[PET-MAD, on structures that it relaxed and DFT didn't] Zr2RuPtAs2 (P21/m), (001) facet (remark: on (001), nearest to Pt and Zr): dissociative adsorption barrier of gas-phase N2 (MLIP, on MLIP-relaxed structures) = 1.36 eV, ΔE‡(N2* dissociation, MLIP//MLIP) = 2.11 eV, N2 dissociation TS energy from a machine-learning potential on structures it optimized = 1.36 eV